Calculations on BaZnOS [Cmcm] with rev-vdW-DF2 yield a cell volume V (16 atoms) of 309.8 Å³ and a volume per atom of 19.36 Å³.